First-principles data

At the r2SCAN meta-GGA level, orthorhombic NbVFe (Imma, no. 74) shows a V/N of 14 Å³/atom.
According to r2SCAN meta-GGA, the C 1s core level of Zr3AlC2 MAX phase (reference: graphite, in space group 194) has a binding energy below the Fermi energy of 281.65 eV, a core-level ΔEb of -2.75 eV, an initial-state CLS of -1.50 eV and a final-state part of the XPS binding energy shift of -1.24 eV.
At the r2SCAN meta-GGA level, a dilute Te solute in gamma titanium aluminide (remark: it replaces Al; with a chemical potential of -0.74 eV for the replaced atom) shows an impurity solution energy relative to its pure element of -0.17 eV.
At the HSE06 hybrid DFT level, tetragonal Rb5AgO2Se (P4/mmm, no. 123) shows a calculated band gap of 2.4 eV.